Computed values

| Formula | Symmetry | Method | n(Ta 5d) per atom summed over filled states | Mean energy of the filled tantalum 5d states measured from the Fermi level [eV] | n(Ni 3d) per atom summed over filled states | Mean energy of the filled nickel 3d states measured from the Fermi level [eV] | n(Rh 4d) per atom summed over filled states | Mean energy of the filled rhodium 4d states measured from the Fermi level [eV] |
|---|---|---|---|---|---|---|---|---|
| TaNiRh | P63/mmc | r²SCAN | 3.9 | -3.61 | 8.8 | -2.86 | 8.2 | -3.57 |